DFT results

| crystal | theory | remark | result |
|---|---|---|---|
| amorphous Al0.8Mg0.2O1.4/GaN heterojunction | r2SCAN with hybrid band edges | a learned potential made the glass; this method failed a lab check: barrier for electrons | electron barrier 2.44 eV |
| monoclinic TaSe3(001) contact to cubic InP(110) | r2SCAN+rVV10 with HSE06 band edges | this method failed a lab check: a barrier's change between two metals on one substrate | electron barrier 0.25 eV; hole barrier 1.13 eV |